Simulation summary

compound  symmetry  system  theory  remark  result  experiment
Ge1 La1 Ni2  P6<sub>3</sub>/mmc, no. 194  -  r2SCAN  -  electrons per atom (filled shells, Ge 4s) 1.4; band centre from the Fermi level (filled shells, Ge 4s) -9.50 eV; electrons per atom (filled shells, Ge 4p) 3.2; band centre from the Fermi level (filled shells, Ge 4p) -3.45 eV  -
Zr8Pt2AgAu  I4/mmm  -1.6% biaxial strain in the (100) plane  PBEsol  -  volume 19.7 Å³/atom  -
Ge1 Mg1 P2  P-4m2, no. 115  absolute temperature 300 K  r2SCAN  -  lattice thermal conductivity within one 100 nm grain (a) 17 W/(m K); lattice thermal conductivity within one 100 nm grain (b) 17 W/(m K); lattice thermal conductivity within one 100 nm grain (c) 8.8 W/(m K)  -
Ba6 O8 Th1  Fm-3m, no. 225  -  r2SCAN  -  lattice thermal conductivity in its best direction at 300 K by the Boltzmann equation in r2SCAN 1.58 W/(m K)  -
YInO3  P63cm  -  an optimally tuned hybrid (PBE-based, with a spin-orbit correction)  -  theoretical excess of the least direct gap over the band gap, by the optimally tuned hybrid 0.28 eV  -
Ga1 Mo1 Pd6  P4/mmm, no. 123  -  r2SCAN  metallic, and in good metals electrons carry most of the heat  bulk over shear modulus 2.46; longitudinal sound speed 5.15 km/s; transverse sound speed 2.64 km/s; mean sound speed 2.96 km/s; Debye temperature 359 K; minimum lattice thermal conductivity 0.96 W/(m K)  -
As1 O6 Ra2 Y1  Fm-3m, no. 225  -  HSE06+BSE  -  binding energy of the lowest direct exciton 0.784 eV; refractive index at 589 nm with excitons 2.095  -
Br5 Cs2 Li1 Sr1  Cmc2<sub>1</sub>, no. 36  -  r2SCAN+rVV10  -  mean electron effective mass 0.43 m_e  -
Ba6 Bi3 O2(001) surface  I4/mmm, no. 139  -  r2SCAN+rVV10  -  work function 3.30 eV  -
zinc-blende BP  F-43m  -  r2SCAN  -  energy above hull 0.0 meV/atom; cohesive energy 5.27 eV/atom; density 2.97 g/cm³  cohesive energy 229 kcal/mol, or 4.97 eV per atom (four-coordinate structure), density 2.94 g/cm³ (zincblende)
Hf1 O8 Sr1 V2  C2/m, no. 12  positive charge carriers (holes)  HSE06 + SOC  -  Seebeck coefficient at 900 K (doping 1e+18 per cm³) 782 μV/K; Seebeck coefficient at 900 K (doping 1e+19 per cm³) 584 μV/K; Seebeck coefficient at 900 K (doping 1e+20 per cm³) 386 μV/K; Seebeck coefficient at 900 K (doping 1e+21 per cm³) 196 μV/K  -
AgGa2S4  P-42m  -  HSE06  -  theoretical band gap 0.00 eV  -
Cl6 In1 Pa1 Rb1  P-31c, no. 163  -  r2SCAN+rVV10  -  formation energy -2.00 eV/atom  -
Ba2 O5 U1  C2/c, no. 15  -  r2SCAN  -  hole mass (along b) 1.9 m_e; hole mass (at 9° from c) 14 m_e; hole mass (at 9° from the normal to the bc plane) 27 m_e  -
B4 U1 W1  Cmmm, no. 65  biaxially strained by +1% in the (001) plane  AM05+SOC  doubtful  net magnetic moment 0.06 μB/atom  -
As3 Be2 Ge2 P1(210) surface  C2, no. 5  -  r2SCAN  -  surface energy 1.02 J/m2  -